## beta-cristobalite O$_2$Si (I$\bar{4}$2d), biaxially strained by +2% in the (001) plane
rSCAN results
m$_e$*: 0.56 m0
experimental value: O2Si (amorphous): electron mass 0.5 m_e (film, tunnelling effective mass, thermally grown thin oxide, Fowler-Nordheim tunnelling)

## orthorhombic ClISn (Pnma)
r²SCAN+rVV10 results
m$_e$*: 0.51 m0

## rock-salt CsF (Fm-3m), at 4 GPa
PBEsol results
m$_e$*: 0.55 m0

## hexagonal BiF$_5$ (P6$_3$/mmc)
r²SCAN+D3(BJ) results
remark: doubtful
m$_e$*: 0.69 m0